Simulation summary

ScAuSn (110) contacted by Ho (10-11) by r2SCAN+rVV10 with HSE06 band edges (remark: this method failed a lab check: a barrier's change between two metals on one substrate; 4f levels left out) → electron barrier 0.24 eV, hole barrier -0.08 eV
CuPd4O5 (C2/c) by r2SCAN+U → largest atomic moment 0.63 μB, magnetisation 0.00 T, lead of parallel spins over the best other order -21.3 meV per magnetic atom
Mn2Rh5CuB2 (P4/mbm) by r2SCAN → formation energy -0.43 eV per atom
Na4AgBr5 (R-3m) by HSE06 → calculated least direct gap 4.03 eV, calculated band gap with spin-orbit coupling 3.95 eV